Simulation summary

Within r²SCAN+U, KFeO$_2$ [Pbca] is found to have a unit cell volume of 999.7 Å³ and a number of atoms in the cell of 64.